Calculated properties

compound & symmetry & method & remark & mixing energy relative to NbTe3 and NbSe3 in the P21/m structure [meV per atom] \\
\hline
ordered NbTe1.5Se1.5 & #6 & r2SCAN+rVV10 & doubtful: it includes the strain energy of another functional's geometry & 11.05 \\